Calculated properties

Formula  Space group  Theory  Result
RbPbI$_3$ (rubidium lead iodide)  No. 63  r2SCAN+rVV10  unit cell volume (20 atoms) 858.6 Å³; volume per atom 42.93 Å³
HfPbSiO$_5$  No. 15  DFT-HSE06  unit cell volume (Z = 4) 435.1 Å³